trigonal MnPS3 (manganese thiophosphate) (P-31m), 600 K by r2SCAN+rVV10 => cubic forces at classical thermal displacements percent of harmonic 22, four phonon percent of heat carrying phonons scattering 15, tunnelling percent of conductivity 10
Ba2CrTaO6 (Fm-3m), at 600 K by r2SCAN+U => cubic forces at classical thermal displacements percent of harmonic 21, four phonon percent of heat carrying phonons scattering 9, tunnelling percent of conductivity 8